DFT results

r2SCAN gives CaAg<sub>2</sub>SiTe<sub>4</sub> (#121) a NLO coefficient d<sub>powder</sub> of 51.3 pm/V, a max. d<sub>SHG</sub> (all polarizations parallel) of 70.1 pm/V and a Miller δ of 0.190 pm/V. r2SCAN predicts that WMo<sub>3</sub>S<sub>8</sub> (#187) has a NLO coefficient d<sub>powder</sub> of 3.48 pm/V, a max. d<sub>SHG</sub> (all polarizations parallel) of 5.04 pm/V and a Miller δ of 0.003 pm/V. r2SCAN gives SrMgSi2P4 (I-4) a NLO coefficient d<sub>powder</sub> of 18.0 pm/V, a max. d<sub>SHG</sub> (all polarizations parallel) of 24.5 pm/V and a Miller δ of 0.036 pm/V. r2SCAN predicts that W<sub>2</sub>MoTe<sub>6</sub> (#156) has a NLO coefficient d<sub>powder</sub> of 5.27 pm/V, a max. d<sub>SHG</sub> (all polarizations parallel) of 7.50 pm/V and a Miller δ of 0.002 pm/V. r2SCAN predicts that YInTeS (#160) has a NLO coefficient d<sub>powder</sub> of 24.7 pm/V, a max. d<sub>SHG</sub> (all polarizations parallel) of 39.9 pm/V and a Miller δ of 0.043 pm/V. r2SCAN gives C<sub>6</sub>H<sub>15</sub>BrN<sub>3</sub>NaO<sub>3</sub> (#159) a NLO coefficient d<sub>powder</sub> of 0.40 pm/V, a max. d<sub>SHG</sub> (all polarizations parallel) of 0.63 pm/V and a Miller δ of 0.083 pm/V. r2SCAN gives BaPdWO<sub>6</sub> (#149) a NLO coefficient d<sub>powder</sub> of 2.42 pm/V, a max. d<sub>SHG</sub> (all polarizations parallel) of 3.50 pm/V and a Miller δ of 0.036 pm/V. r2SCAN gives orthorhombic copper zinc germanium sulfide a NLO coefficient d<sub>powder</sub> of 21.9 pm/V, a max. d<sub>SHG</sub> (all polarizations parallel) of 51.8 pm/V and a Miller δ of 0.072 pm/V. r2SCAN predicts that BiMg2SbO6 (R3) has a NLO coefficient d<sub>powder</sub> of 2.33 pm/V, a max. d<sub>SHG</sub> (all polarizations parallel) of 3.94 pm/V and a Miller δ of 0.057 pm/V. r2SCAN gives W3Se2S4 (P-6m2) a NLO coefficient d<sub>powder</sub> of 10.2 pm/V, a max. d<sub>SHG</sub> (all polarizations parallel) of 14.8 pm/V and a Miller δ of 0.012 pm/V. r2SCAN predicts that SrAl<sub>2</sub>As<sub>2</sub>O<sub>7</sub> (#155) has a NLO coefficient d<sub>powder</sub> of 1.10 pm/V, a max. d<sub>SHG</sub> (all polarizations parallel) of 1.60 pm/V and a Miller δ of 0.151 pm/V.